Computed values

compound	symmetry	system	method	remark	result
Sn (100) on top of AlF3 (10−10)	-	-	r²SCAN+rVV10	this method failed a lab check: a work of adhesion's change between two substrates	interface separation energy 0.15 J m⁻²; interfacial work of adhesion (bounded above by 2γ of the metal) 0.15 J m⁻²; contact angle θ 139 deg
C2/m Pt3Si(10-1) on F-43m GaAs(110)	-	-	r²SCAN+rVV10 with HSE06 band edges	this method failed a lab check: a barrier's change between two metals on one substrate	Schottky barrier to the conduction band 0.62 eV; Schottky barrier to the valence band 0.68 eV
WRuIr2	I-4m2, No. 119	using the WRuNi2 cell parameters	HSE	-	softest optical mode frequency at q = 0 (negative if unstable) 178.1 cm⁻¹
NiPd6Au2	Fmmm, No. 69	-	r²SCAN	-	μ_Ni 1.27 Bohr magnetons; μ_Au 0.03 Bohr magnetons
Mg3Rh4Sn	Im-3m, No. 229	-	r²SCAN	-	volume 15 Å³ per atom
Cs3(HSeO4)(SeO4)	P21/m	-	r²SCAN	-	enthalpy of formation -1.4 eV/atom
Zr4Au4AlGa3	P-43m, No. 215	uniaxial [001] strain of +3%	PET-OMat-S (machine-learned potential)	-	energy difference ΔE with respect to the unstrained lattice 5.688 meV atom⁻¹; uniaxial normal stress (compression negative) 2.846 GPa
CaAgSeF	P4/nmm	holes	r²SCAN + spin-orbit coupling	-	thermopower S with 1e+18 carriers/cm³ at room temperature 573 uV/K; thermopower S with 1e+19 carriers/cm³ at room temperature 377 uV/K; thermopower S with 1e+20 carriers/cm³ at room temperature 200 uV/K; thermopower S with 1e+21 carriers/cm³ at room temperature 85 uV/K
a-Si0.7Ba0.3O1.7 on top of GaN	-	-	r²SCAN with hybrid band edges	a learned potential made the glass; this method failed a lab check: barrier for electrons	conduction-band offset ΔEc (Si0.7Ba0.3O1.7 relative to GaN) 2.881 eV
CrAlSi2	Cmcm, No. 63	-	r²SCAN	-	bulk modulus B 140 GPa
Ga6P2As3Sb	Pmm2, No. 25	point defect Cd_Ga (site 1 of 4), substitution level 1/12	WC	doubtful: it includes the strain energy of another functional's geometry	energy of substitution 1.0 eV
PaSeBr2	P21/m	-	r²SCAN+rVV10 shifted to the HSE06 gap	-	n∞ 2.06; ε_inf 4.24; n(589 nm) 2.14; birefringence in the long-wavelength limit 0.156; birefringence at 589 nm 0.184; photon energy at which the direct absorption coefficient reaches 1 μm⁻¹ 2.56 eV
TaCoRh	P63/mmc	-	r²SCAN	-	color coordinate L* 80; a* -1; CIELAB b* 2; C* value in CIELAB color space 3
ScZrSnN	P-3m1, No. 164	using the ScTiSnN cell parameters	r²SCAN-L	-	calculated E_gap 0.0 eV
Cr3GeN(001) slab	P-421m, No. 113	top layer Ge, then 2 Cr	r²SCAN	-	vacuum work function 4.0 eV
Mg6InSn	P4/mmm	-	r²SCAN	-	electronic DOS at the Fermi energy 0.37 per eV per atom
C28H34CoN4O12	P-1, No. 2	-	r²SCAN+rVV10	-	enthalpy of formation -0.4 eV/atom
CmPd2	Fd-3m, No. 227	-	optPBE-vdW	not the ground state	near-Fermi-level density of states (DOS, window half-width ≈ 0.2 eV) 0.431 states/eV per atom; spin polarization around the Fermi energy 4.73 %; maximum local spin moment 6.734 Bohr magnetons
Sc2Mg2Ag2AuZn	P-4m2	(001) surface, ending in AgZn over ScMg	r²SCAN	-	vacuum work function 4.1 eV
Cd2TeSe	P-4m2	interstitial Te, in the growth that favours it most	r²SCAN+rVV10 with HSE06 band edges	-	formation energy with the Fermi level at midgap 1.65 eV
NaRuO2F2	P-421m, No. 113	-	HSE	-	calculated E_gap 1.6 eV
MgNb3Ru4	I4/mmm	-	r²SCAN	-	ρλ product along the least favorable axis 33.4 ×10⁻¹⁶ Ω m²
Al4C2SeS	I-4, No. 82	point defect Ho_Al	r²SCAN with HSE06 band edges	-	emission linewidth at room temperature for electron capture by the +1 charge state 0.40 eV
CaLaPd5Sb2	P4/mmm, No. 123	-	r²SCAN	-	mean Ca Bader volume 12.3 Å3; mean La Bader volume 23.5 Å3; mean Pd Bader volume 20.8 Å3; mean Sb Bader volume 23.0 Å3
Hf3Ti2C2N3	Imm2	-	HSE	-	calculated E_gap 0.0 eV
C9H14ClNO4	P-1, No. 2	-	r²SCAN+rVV10	-	mean C Bader volume 10.1 Å3; mean H Bader volume 5.5 Å3; mean O Bader volume 16.5 Å3; mean N Bader volume 12.6 Å3; mean Cl Bader volume 5.5 Å3
Mg2PdSi2	P4/mbm	-	PET-OMAD-S (machine-learned potential)	without LO-TO splitting	highest optical phonon frequency at Γ 422 cm⁻¹
GaNbO4	Cmcm, No. 63	-	WC	-	calculated lowest direct band-gap energy E_dir 3.843 eV
CaLa4N4	I4/m	-	r²SCAN	-	magnetic polarization J 0.064 T; spin polarization at the Fermi level -4 %
Ba3Ga2O6	I4/mmm, No. 139	CB electrons	HSE06 + spin-orbit coupling	-	thermopower S with 1e+18 carriers/cm³ at 600 K -496 uV/K; thermopower S with 1e+19 carriers/cm³ at 600 K -301 uV/K; thermopower S with 1e+20 carriers/cm³ at 600 K -127 uV/K
CaB3O5(OH)	Pna21, No. 33	(100) face, top layer O, then H, from the bulk band edges	HSE	-	valence band maximum below the vacuum level 8.2 eV
Sr3ZnPdO6	R-3c, No. 167	point defect O_i, defect formation energy minimized over growth conditions	r²SCAN with HSE06 band edges	-	formation energy at the VBM for charge state +1 1.22 eV; formation energy at the VBM for charge state -1 4.78 eV; formation energy at the VBM for charge state -2 7.51 eV